Computed values

Task: estimate the r2SCAN+rVV10 result for a neutral N vacancy (site 5 of 5) in Zr5V2C2N5 (P1) (28-atom cell, from the pure elements) (remark: doubtful: the cells may differ in a second way, such as a distortion that only some of them made, so their differences needn't come from the stated change).
Answer: formation energy E_f 3.98 eV

Task: estimate the DFT (PBEsol) result for a neutral Fe vacancy (next to 6 Co and 6 Ni) in Co4 Fe3 Ni5 (P4̄m2, tetragonal) (48-atom cell, μ_i = μ_i(pure element)).
Answer: formation energy E_f 2.27 eV

Q: What does vdW-DF-cx give for neutral Ti on the Nb site in Nb2 Ti1 Zn6 (P6/mmm, hexagonal) (27-atom cell, μ_i = μ_i(pure element)) (remark: doubtful: it includes the strain energy of another functional's geometry)?
A: The formation energy E_f is -0.50 eV.

Q: What does HSE06 hybrid DFT give for a neutral Ra vacancy in Fe1 O6 Ra2 Ta1 (Fm3̄m, cubic) (40-atom cell, μ_i = μ_i(pure element)) (remark: not the ground state; doubtful: it includes the strain energy of another functional's geometry)?
A: The formation energy E_f is 10.28 eV.

Task: estimate the DFT (PBEsol) result for a neutral native P interstitial in B1 P1 Pt6 Sr2 (R3̄m, rhombohedral) (30-atom cell, μ_i = μ_i(pure element)).
Answer: formation energy E_f 0.68 eV

Task: estimate the DFT-LDA result for a neutral Te vacancy (next to 1 Cd and 3 Zn) in Cd4 S5 Te3 Zn4 (P3m1, trigonal) (48-atom cell, μ_i = μ_i(pure element)) (remark: doubtful: it includes the strain energy of another functional's geometry).
Answer: formation energy E_f 3.56 eV

Task: estimate the DFT (PBEsol) result for a neutral Te interstitial in Cd3Hg2ZnTe6 (Pm) (24-atom cell, from the pure elements) (remark: doubtful: the cell, or its vacuum, may be too small for this result).
Answer: formation energy E_f 1.32 eV

Q: What does r2SCAN meta-GGA give for a neutral Ga vacancy in Al1 As3 B1 Ga1 (Imm2, orthorhombic) (54-atom cell, μ_i = μ_i(pure element)) (remark: doubtful)?
A: The formation energy E_f is 2.59 eV.

Q: What does r2SCAN meta-GGA give for a neutral Hf vacancy in Hf2 Sb1 (Pnnm, orthorhombic) (Hf-rich growth conditions)?
A: The formation energy E_f is 1.68 eV.

Q: What does r2SCAN meta-GGA give for a neutral Nb vacancy in Bi1 Nb1 O4 (P1̄, triclinic) (under Nb-rich conditions, 2i site with fractional coordinates 0.28, 0.66, 0.68)?
A: The formation energy E_f is 13.35 eV.

Task: estimate the r2SCAN meta-GGA result for a neutral Cs vacancy in Cs1 H2 N1 (P1, triclinic) (52-atom cell, μ_i = μ_i(pure element)).
Answer: formation energy E_f 2.78 eV

Task: estimate the SevenNet-l3i5 (machine-learned potential) result for a neutral Zr vacancy (8-fold site) in Sc1 Sn2 Zr3 (P4̄m2, tetragonal) (24-atom cell, μ_i = μ_i(pure element)).
Answer: formation energy E_f 1.00 eV

Task: estimate the DFT (PBEsol) result for a neutral N vacancy in Au1 Ca2 N1 Pt1 (P4/mmm, tetragonal) (30-atom cell, μ_i = μ_i(pure element)).
Answer: formation energy E_f 1.48 eV

Task: estimate the MS1 result for neutral Sn on the S site (site 9 of 9) in S9 Se1 Sn4 Ti1 (P1, triclinic) (30-atom cell, μ_i = μ_i(pure element)) (remark: doubtful: it includes the strain energy of another functional's geometry).
Answer: formation energy E_f 2.02 eV

Q: What does DFT (PBEsol) give for a neutral Sb vacancy (site 3 of 3) in Al5 As3 Ga1 Sb3 (Cm, monoclinic) (24-atom cell, μ_i = μ_i(pure element)) (remark: doubtful: it relaxed to a cell whose proportions differ from the given one's by over 8%)?
A: The formation energy E_f is 3.03 eV.

Task: estimate the r2SCAN meta-GGA result for a neutral S vacancy in CuHg2AlS4 (I-4) (S-rich).
Answer: formation energy E_f 2.08 eV